Simulation summary

Formula, Space group, Method, Result
Nb2SiSe4, "P2_1/c, #14", HSE06, calculated single-layer band gap 0.79 eV
YPSe2S2, "P-1, #2", r2SCAN+rVV10, calculated single-layer band gap 2.07 eV; calculated minimum direct band gap of the monolayer 2.08 eV
As2OS2, "P1, #1", HSE06, calculated single-layer band gap 2.72 eV
ZnIn2SeS3, P2/m, HSE06, calculated single-layer band gap 2.40 eV